Calculated properties

With r2SCAN+rVV10, we obtain for 1L-TiS3 in contact with NiTe2 an unrelaxed separation energy per unit area of 0.366 J/m^2, an equilibrium interlayer distance deq of 3.22 Å, a WF of the contact of 4.65 eV and a vacuum level shift on adding the 2D layer of 0.376 eV. Calculations on holes in Cs2NaErCl6 [Fm-3m] with r2SCAN + spin-orbit coupling yield a thermoelectric power at 900 K and a carrier density of 1e+18 cm⁻³ of 832 μV K⁻¹, a thermoelectric power at 900 K and a carrier density of 1e+19 cm⁻³ of 633 μV K⁻¹, a thermoelectric power at 900 K and a carrier density of 1e+20 cm⁻³ of 435 μV K⁻¹ and a thermoelectric power at 900 K and a carrier density of 1e+21 cm⁻³ of 237 μV K⁻¹. With DFT (r2SCAN), we obtain for TaIr2Cu [No. 139] a lowest optical-branch frequency at the BZ center (negative for an imaginary mode) of 136.9 cm-1. Calculations on Pd3B on an AlGaAs2(110) substrate with r2SCAN with HSE06 band edges (remark: this method failed its lab check) yield an n-SBH of 0.82 eV and a p-SBH of 0.92 eV.